Calculated properties

compound  symmetry  method  cell volume V [Å³]  number of formula units Z  volume per atom [Å³]
Mn2ZnGa  P4/mmm  r2SCAN meta-GGA  56.96  1  14.24